Ca₄Bi₂S (#139) by r²SCAN+rVV10 => hole mass (in the ab plane) 0.75 m_e, hole mass (along c) 0.16 m_e
K₂TlVCl₆ (#2) by r²SCAN+U+rVV10 => hole mass (at 19° from [1−1−1]) 3.0 m_e, hole mass (at 15° from [11−1]) 7.1 m_e, hole mass (at 6° from [1−11]) 13 m_e
CoSb₂O₆ (#136) by r²SCAN+U => hole mass (in the ab plane) 13 m_e, hole mass (along c) 23 m_e
Ca₃Ni₂Si₄O₁₄ (#15) by r²SCAN+U => hole mass (along c) 5.0 m_e, hole mass (along b) 17 m_e
LiPH₂Se₂ (#12) by r²SCAN+rVV10 => hole mass (along b) 0.43 m_e, hole mass (at 7° from c) 1.7 m_e, hole mass (at 7° from the normal to the bc plane) 8.7 m_e
AgPH₂Se₂ (#12) by r²SCAN+rVV10 => hole mass (along b) 0.40 m_e, hole mass (at 7° from c) 1.2 m_e, hole mass (at 7° from the normal to the bc plane) 7.5 m_e
Ba3As2S8 (P-3m1) by r²SCAN+rVV10 => hole mass (in the ab plane) 0.53 m_e
Cu4IBr2Cl (I-42m) by r2SCAN => hole mass (in the ab plane) 1.4 m_e, hole mass (along c) 1.4 m_e
RbAgScBr₅ (#15) by r²SCAN+rVV10 => hole mass (at 9° from a) 1.2 m_e, hole mass (at 9° from the normal to the ab plane) 2.0 m_e, hole mass (along b) 2.9 m_e
Tl₂CeGeS₄ (#10) by r²SCAN+rVV10 => hole mass (at 15° from [101]) 0.29 m_e, hole mass (along b) 0.56 m_e, hole mass (at 10° from [10−1]) 1.7 m_e
(NH₄)₂C₄O₄ (#14) by r²SCAN+rVV10 => hole mass (along b) 4.2 m_e, hole mass (at 6° from c) 6.8 m_e, hole mass (at 6° from the normal to the bc plane) 18 m_e
B₂SeS₂ (#109) by r2SCAN => hole mass (in the ab plane) 0.75 m_e, hole mass (along c) 1.2 m_e
CeUCl6 (P-6) by r²SCAN+U => hole mass (along c) 6.1 m_e
AgBiCr₂O₈ (#82) by r2SCAN => hole mass (in the ab plane) 5.2 m_e, hole mass (along c) 26 m_e
Rb₂Li₃AlO₄ (#72) by r2SCAN => hole mass (along b) 1.7 m_e, hole mass (along a) 3.3 m_e, hole mass (along c) 4.6 m_e
RbKBe₂Cl₆ (#15) by r²SCAN+rVV10 => hole mass (along b) 2.4 m_e, hole mass (at 8° from [101]) 4.4 m_e, hole mass (at 17° from [10−1]) 32 m_e